Computed values

r2SCAN+rVV10 gives the gadolinium nickel telluride Gd6NiTe2 in P-62m a magnetic moment of 5.26 μB per atom. LDA gives diiron arsenide in P4/nmm a formation energy of -0.07 eV per atom.